formula & space group & method & remark & result \\
\hline
SiC glass (density 2.539 g/cm³) & - & r²SCAN+rVV10 & a learned potential made the glass & Young's modulus 233.683 GPa; mean bond length 1.940 Å; formation energy 0.244 eV/atom; pressure -12.786 GPa \\
B$_{0.722}$C$_{0.278}$:H glass (10 at.% H, density 1.639 g/cm³) & - & r²SCAN+rVV10 & a learned potential made the glass & Young's modulus 152.597 GPa; mean coordination 4.678; mean bond length 1.714 Å; formation energy 0.323 eV/atom; pressure -4.503 GPa \\
CoSbO$_4$ & I4$_1$md, No. 109 & r²SCAN+U & - & Young's modulus 280 GPa \\
amorphous Si78C22 at 2.153 g/cm³ & - & r²SCAN+rVV10 & a learned potential made the glass & Young's modulus 113 GPa; mean bond length 2.194 Å; formation energy 0.354 eV/atom; pressure -5.1 GPa \\
Si$_{0.662}$C$_{0.338}$:H glass (35 at.% H, density 2.335 g/cm³) & - & r²SCAN+rVV10 & a learned potential made the glass & Young's modulus 124.071 GPa; mean bond length 2.072 Å; formation energy 0.114 eV/atom; pressure 4.740 GPa \\
amorphous Si74H19O7 at 2.153 g/cm³ & - & r²SCAN+rVV10 & a learned potential made the glass & Young's modulus 85.367 GPa; mean coordination 3.822; mean bond length 2.279 Å; formation energy -0.079 eV/atom; pressure 1.613 GPa \\
SiN$_{0.064}$ glass (density 2.257 g/cm³) & - & r²SCAN+rVV10 & a learned potential made the glass & Young's modulus 115 GPa; mean bond length 2.317 Å; formation energy 0.175 eV/atom; pressure -2.0 GPa \\